Simulation summary

| Compound | Space group | Case | experiment | Method | Remark | Result |
|---|---|---|---|---|---|---|
| monoclinic C₁₂H₁₆CaK₂N₁₂O₁₆ | C2/m, #12 | - | - | r²SCAN+rVV10 | - | potassium 3p occupation number per atom 6.0; occupied K 3p band centre relative to the VBM -10.61 eV; carbon 2p occupation number per atom 1.8; occupied C 2p band centre relative to the VBM -6.30 eV; oxygen 2p occupation number per atom 4.8; occupied O 2p band centre relative to the VBM -2.71 eV |
| Ga | Pnnm | (130) surface | Ga (Cmce): work function = 4.32 eV (polycrystal, photoelectric effect) | r2SCAN | - | work function 4.25 eV |
| tetragonal KTl₂Cu₂F₇ | I4/mmm, #139 | - | - | r2SCAN | - | Fermi-level density of states g(E_F) in the presence of SOC 0.15 per eV per atom |
| cubic Cs₂RbAgF₆ | Fm3̄m, #225 | - | - | r2SCAN | - | Néel point 12 K; magnetic ordering temperature in the mean-field approximation 17 K; asymptotic Curie temperature -17 K; bandwidth of the spin-wave dispersion 4.4 meV |
| tetragonal Ca₂MgSnN | P4/mmm, #123 | - | - | r2SCAN | - | unscreened Drude plasma frequency ħω_p 3.40 eV; lowest unscreened intraband plasma energy over electric-field directions 2.23 eV; lowest plasmon energy 2.01 eV; optical transparency window width ΔE above the plasmon 0.00 eV; opaque-surface solar absorptance α_sol 59 %; T_vis of a 10 nm film 53 % |
| trigonal CaCu₂S₂ | P3̄m1, #164 | Tb atom occupying a Ca lattice site (Tb_Ca), optimal growth conditions for forming the defect | - | r²SCAN with HSE06 band edges | further charges may be stable | formation energy with the Fermi level at midgap 0.83 eV |
| tetragonal Ca₂RhAu₃Ge₄ | P4̄m2, #115 | - | - | r2SCAN | - | intraband plasma frequency 4.86 eV; rms electron group velocity at E_F 5.92 ×10⁵ m/s; ρλ 13.1 ×10⁻¹⁶ Ω m²; lowest free-carrier plasma energy 3.70 eV; ω_p,max 5.34 eV; resistivity scaling figure of merit ρλ for the best axis 10.6 ×10⁻¹⁶ Ω m² |
| C26H32Cl2MnN4O2 | P-1 | - | - | r²SCAN+rVV10 | - | magnetization 0.097 T |